hexagonal GeSb₄Te₇
functional: rVV10
conventional cell volume (12 atoms): 397.6 Å³
volume per atom: 33.13 Å³

Au1 Ba2 Bi3 Pd4 [No. 115]
functional: DFT-r2SCAN
volume of the conventional unit cell (Z = 1): 255.1 Å³

As1 Bi1 In4 P1 Sb1 [No. 6]
functional: DFT-PBEsol
unit cell volume (8 atoms): 250.2 Å³
volume per atom: 31.28 Å³

WB2Se3S [P3m1]
functional: r²SCAN+rVV10
cell volume V: 122.3 Å³
number of formula units Z: 1

B1 Hf1 Ru3 [No. 221]
functional: rev-vdW-DF2
volume of the conventional unit cell (5 atoms): 68.66 Å³
volume per atom: 13.73 Å³

Si1 Ti3 [No. 223]
functional: DFT-HSE06
unit-cell volume: 123.5 Å³
number of formula units Z: 2
volume per atom: 15.43 Å³

Al3 Ga2 In1 Sb6 [No. 25]
functional: PET-OMAD-S (machine-learned potential)
unit cell volume: 357.3 Å³
number of formula units Z: 1
volume per atom: 29.78 Å³

neptunocene (C₁₆H₁₆Np)
functional: r²SCAN+rVV10
cell volume (66 atoms): 613.1 Å³
volume per atom: 9.290 Å³

Pd3Au3In2 [Pmmm]
functional: MACE-MPA-0 (machine-learned potential)
conventional cell volume: 140.4 Å³
number of atoms in the cell: 8

F6 Mn1 Ta1 [No. 132]
functional: PBE+U
volume of the unit cell: 209.4 Å³
number of formula units Z: 2

Cs1 F3 Sr1 [No. 167]
functional: TPSS
volume of the unit cell (hexagonal axes): 663.4 Å³
number of formula units Z: 6

CaV4Ag3O12 [Im-3]
functional: PBE+U
conventional cell volume: 434.8 Å³
number of formula units Z: 2

Al4 La1 Y5 [No. 123]
functional: MACE-MPA-0 (machine-learned potential)
volume of the conventional unit cell (10 atoms): 261.0 Å³

ordered Co₂Ge₀.₅Si₀.₅ [No. 187]
functional: DFT-PBE
volume of the conventional unit cell: 66.72 Å³
number of atoms in the cell: 6

La1 Na2 Sc1 Te4 [No. 10]
functional: DFT-PBEsol
volume of the unit cell (Z = 1): 247.2 Å³
volume per atom: 30.90 Å³

O8 V7 [No. 2]
functional: r²SCAN+U
unit-cell volume: 154.5 Å³
number of formula units Z: 1

In2PAs [P-4m2]
functional: DFT-PBE
volume of the unit cell: 112.0 Å³
number of formula units Z: 1

omega-Ta [No. 191]
functional: PET-MAD-S 1.6 (machine-learned potential)
unit cell volume: 54.72 Å³
number of atoms in the cell: 3
volume per atom: 18.24 Å³

In1 Li2 N2 O2 P1 [No. 31]
functional: DFT-HSE06
cell volume V: 176.3 Å³
number of atoms in the cell: 16
volume per atom: 11.02 Å³

Al4 B1 P5 [No. 160]
functional: DFT-r2SCAN
unit cell volume (hexagonal axes): 565.7 Å³
number of atoms in the cell: 30
volume per atom: 18.86 Å³

YMg4Cu [Cmmm]
functional: DFT-r2SCAN
volume of the unit cell (Z = 8): 1054 Å³

AlNb3N4 [Pm-3m]
functional: DFT-r2SCAN
unit cell volume (8 atoms): 83.20 Å³

In1 K2 Pt2 [No. 164]
functional: r²SCAN+rVV10
conventional cell volume (Z = 1): 182.5 Å³

Pd2 Pt1 Tl1 [No. 12]
functional: DFT-PBEsol
volume of the conventional unit cell (Z = 2): 129.9 Å³
volume per atom: 16.23 Å³

Al1 Nb3 [No. 123]
functional: MACE-MPA-0 (machine-learned potential)
unit cell volume (Z = 1): 70.15 Å³
volume per atom: 17.54 Å³

GeO2 [C2]
functional: PET-OMAD-S (machine-learned potential)
volume of the unit cell (Z = 8): 469.7 Å³

Fe8 Ni1 Pt1 [No. 156]
functional: DFT-PBEsol
volume of the unit cell (Z = 1): 119.0 Å³

Nb4 S8 V1 [No. 194]
functional: DFT-r2SCAN
unit cell volume: 473.5 Å³
number of atoms in the cell: 26

La2IrFeO6 [P21/c]
functional: PBE+U
volume of the conventional unit cell: 254.6 Å³
number of atoms in the cell: 20

Al2 Ba2 Mn1 O6 [No. 166]
functional: r²SCAN+rVV10
volume of the unit cell (hexagonal axes, 33 atoms): 494.9 Å³
volume per atom: 15.00 Å³

Pb3 Se4 Sn1 [No. 221]
functional: GFN1-xTB (tight binding)
cell volume V (Z = 1): 200.1 Å³
volume per atom: 25.01 Å³

ordered BaTe₀.₂₅Se₀.₇₅ [No. 47]
functional: r²SCAN+rVV10
unit cell volume: 303.0 Å³
number of atoms in the cell: 8